Computed values

mBEEF gives Ru3Pt in Pm-3m, #221 a unit cell volume of 54.17 Å³ and a number of formula units Z of 1.

PBEsol predicts that In3Sr in P63/mmc, #194 has a unit cell volume (Z = 2) of 219.0 Å³.

r²SCAN+rVV10 predicts that H2OF3 in C2, #5 has a unit cell volume of 246.2 Å³ and a number of atoms in the cell of 24.

r²SCAN gives TbPd4Cd3 in P4/mmm a unit cell volume of 143.5 Å³ and a number of formula units Z of 1.

r²SCAN+D3(BJ) gives SnBr4 in P21/c a unit cell volume of 726.8 Å³, a number of formula units Z of 4 and a volume per atom of 36.34 Å³.

r²SCAN predicts that CuAu-ordered GaAlN2 in P-4m2 has a unit cell volume of 44.30 Å³, a number of formula units Z of 1 and a volume per atom of 11.07 Å³.

r²SCAN+rVV10 predicts that SnNa8O6 in R-3, #148 has a unit cell volume (hexagonal axes, 45 atoms) of 561.1 Å³.

r²SCAN gives NaHf2O6B in P21/c, #14 a unit cell volume (40 atoms) of 447.2 Å³.

PET-OMat-S (machine-learned potential) gives Mn2SSe in P3m1, #156 (remark: not the ground state) a unit cell volume of 97.14 Å³ and a number of formula units Z of 1.

r²SCAN gives Pd13Rh2Y5 in P4/mmm, #123 a unit cell volume (Z = 4) of 1365 Å³.

r²SCAN+rVV10 predicts that Nb2TiZnO8 in C2/c, #15 has a unit cell volume (48 atoms) of 525.6 Å³.

r²SCANh predicts that W3TiO8 in P63mc, #186 has a unit cell volume of 273.1 Å³ and a number of atoms in the cell of 24.